Crystal, Space group, System, Theory, Remark, Result
MgSe2O5, Pbcn, point defect H(i), r2SCAN with HSE06 band edges, -, "no-phonon line energy for hole trapping by the defect in charge state 0 2.29 eV; lattice reorganization energy λ (h⁺ capture, initial q = 0) 1.43 eV; mean phonon energy ħω for hole capture at q = 0 54 meV; Huang–Rhys factor (lower bound) for hole capture in the 0 charge state 26.8; classical hole capture barrier from the configuration coordinate diagram (initial charge 0) 0.13 eV; PL peak position for radiative hole capture by the 0 charge state 0.86 eV"
AgBi2Se3Cl, P2_1/m, "vanadium substituting for Bi, reduced coordinates (0.53, 0.25, 0.34), position 2e", r2SCAN+rVV10 with HSE06 band edges, -, zero-phonon transition energy for electron capture by the q = +1 defect 0.62 eV; reorganization energy for electron capture by the q = +1 defect 0.43 eV; mean phonon energy Eph for capture of an electron by the +1 charge state 23 meV; lower-bound estimate of the Huang–Rhys parameter S for electron trapping in charge state +1 18.8; classical electron capture barrier for charge state +1 0.02 eV
BaGeTeO6, P-6c2, point defect Te(i), r2SCAN with HSE06 band edges, -, "no-phonon line energy for hole trapping by the defect in charge state +1 2.92 eV; lattice reorganization energy λ (h⁺ capture, initial q = +1) 1.82 eV; mean phonon energy ħω for hole capture at q = +1 32 meV; classical hole capture barrier from the configuration coordinate diagram (initial charge +1) 0.17 eV; PL peak position for radiative hole capture by the +1 charge state 1.10 eV; photoluminescence linewidth at 300 K for recombination of a valence-band hole with the defect in charge state +1 0.77 eV"
antifluorite K2PtCl6, -, point defect V(Cl), r2SCAN+rVV10 with HSE06 band edges, -, zero-phonon transition energy for electron capture by the q = +1 defect 1.91 eV; reorganization energy for electron capture by the q = +1 defect 0.74 eV; mean phonon energy Eph for capture of an electron by the +1 charge state 34 meV; lower-bound estimate of the Huang–Rhys parameter S for electron trapping in charge state +1 22.0; classical electron capture barrier for charge state +1 0.46 eV; luminescence peak if a centre of charge +1 captures an electron radiatively 1.17 eV
BaP8, P-1, "point defect S(P), site multiplicity 2, Wyckoff letter i, coordinates 0.1, 0.38, 0.67", r2SCAN with HSE06 band edges, -, "no-phonon line energy for hole trapping by the defect in charge state 0 0.85 eV; lattice reorganization energy λ (h⁺ capture, initial q = 0) 0.56 eV; mean phonon energy ħω for hole capture at q = 0 21 meV; Huang–Rhys factor (lower bound) for hole capture in the 0 charge state 26.0; classical hole capture barrier from the configuration coordinate diagram (initial charge 0) 0.04 eV"
SrCuTeF, P4/nmm, point defect H(i), r2SCAN with HSE06 band edges, -, zero-phonon transition energy for electron capture by the q = 0 defect 1.67 eV; reorganization energy for electron capture by the q = 0 defect 0.37 eV; mean phonon energy Eph for capture of an electron by the 0 charge state 68 meV; classical electron capture barrier for charge state 0 1.15 eV; luminescence peak if a centre of charge 0 captures an electron radiatively 1.30 eV; luminescence band width at 300 K for capture of an electron by the defect with charge 0 0.40 eV
SrCaSi, Pnma, point defect Cr(Ca), r2SCAN with HSE06 band edges, -, "no-phonon line energy for hole trapping by the defect in charge state -1 0.46 eV; lattice reorganization energy λ (h⁺ capture, initial q = -1) 0.13 eV; PL peak position for radiative hole capture by the -1 charge state 0.34 eV; photoluminescence linewidth at 300 K for recombination of a valence-band hole with the defect in charge state -1 0.19 eV"
GaN, -, point defect Si(N), HSE06, -, no-phonon line energy for hole trapping by the defect in charge state -1 1.80 eV; mean phonon energy ħω for hole capture at q = -1 65 meV
LaMg3Bi3, R-3, Bi vacancy, r2SCAN+rVV10 with HSE06 band edges, -, "no-phonon line energy for hole trapping by the defect in charge state 0 0.72 eV; lattice reorganization energy λ (h⁺ capture, initial q = 0) 0.25 eV; mean phonon energy ħω for hole capture at q = 0 16 meV; Huang–Rhys factor (lower bound) for hole capture in the 0 charge state 15.2; classical hole capture barrier from the configuration coordinate diagram (initial charge 0) 0.22 eV; PL peak position for radiative hole capture by the 0 charge state 0.47 eV"
Bi2TeS2, R3m, "Te on S's site, site 3a at 0 0 0.83", r2SCAN+rVV10 with HSE06 band edges, -, zero-phonon transition energy for electron capture by the q = +2 defect 0.64 eV; reorganization energy for electron capture by the q = +2 defect 0.52 eV; mean phonon energy Eph for capture of an electron by the +2 charge state 17 meV; lower-bound estimate of the Huang–Rhys parameter S for electron trapping in charge state +2 29.9; classical electron capture barrier for charge state +2 0.01 eV
Ca4NiO6, R-3c, point defect Cl(O), r2SCAN with HSE06 band edges, further charges may be stable, "no-phonon line energy for hole trapping by the defect in charge state 0 1.67 eV; lattice reorganization energy λ (h⁺ capture, initial q = 0) 0.72 eV; mean phonon energy ħω for hole capture at q = 0 52 meV; Huang–Rhys factor (lower bound) for hole capture in the 0 charge state 13.7; classical hole capture barrier from the configuration coordinate diagram (initial charge 0) 0.32 eV; PL peak position for radiative hole capture by the 0 charge state 0.95 eV"
CuTiPSe5, P-1, "point defect Br(Se), site multiplicity 2, Wyckoff letter i, coordinates 0.06, 0.23, 0.53", r2SCAN+rVV10 with HSE06 band edges, -, zero-phonon transition energy for electron capture by the q = +1 defect 0.67 eV; reorganization energy for electron capture by the q = +1 defect 0.20 eV; mean phonon energy Eph for capture of an electron by the +1 charge state 24 meV; lower-bound estimate of the Huang–Rhys parameter S for electron trapping in charge state +1 8.4; classical electron capture barrier for charge state +1 0.26 eV; luminescence peak if a centre of charge +1 captures an electron radiatively 0.46 eV
alpha-MgSO4, -, "point defect C(O), 8f lattice site located at 0, 0.25, 0.06", r2SCAN with HSE06 band edges, -, zero-phonon transition energy for electron capture by the q = +1 defect 4.54 eV; reorganization energy for electron capture by the q = +1 defect 1.22 eV; mean phonon energy Eph for capture of an electron by the +1 charge state 113 meV; lower-bound estimate of the Huang–Rhys parameter S for electron trapping in charge state +1 10.9; classical electron capture barrier for charge state +1 2.25 eV; luminescence peak if a centre of charge +1 captures an electron radiatively 3.32 eV
BaGaF5, P2_12_12_1, "point defect O(F), on the 4a site, fractional coordinates 0.02, 0.86, 0.0", r2SCAN with HSE06 band edges, -, zero-phonon transition energy for electron capture by the q = 0 defect 4.95 eV; reorganization energy for electron capture by the q = 0 defect 2.00 eV; mean phonon energy Eph for capture of an electron by the 0 charge state 44 meV; lower-bound estimate of the Huang–Rhys parameter S for electron trapping in charge state 0 45.9; luminescence peak if a centre of charge 0 captures an electron radiatively 2.95 eV
LaRhO3, Pnma, "N on O's site, site 8d at 0.2 0.55 0.7", r2SCAN with HSE06 band edges, -, "no-phonon line energy for hole trapping by the defect in charge state -1 1.56 eV; lattice reorganization energy λ (h⁺ capture, initial q = -1) 0.35 eV; mean phonon energy ħω for hole capture at q = -1 44 meV; Huang–Rhys factor (lower bound) for hole capture in the -1 charge state 8.1; classical hole capture barrier from the configuration coordinate diagram (initial charge -1) 1.03 eV; PL peak position for radiative hole capture by the -1 charge state 1.21 eV"
Ca2SnO4, Pbam, Ca on Sn's site, HSE06, -, zero-phonon transition energy for electron capture by the q = -1 defect 2.93 eV; reorganization energy for electron capture by the q = -1 defect 0.85 eV; mean phonon energy Eph for capture of an electron by the -1 charge state 55 meV; lower-bound estimate of the Huang–Rhys parameter S for electron trapping in charge state -1 15.5; classical electron capture barrier for charge state -1 1.26 eV; luminescence peak if a centre of charge -1 captures an electron radiatively 2.08 eV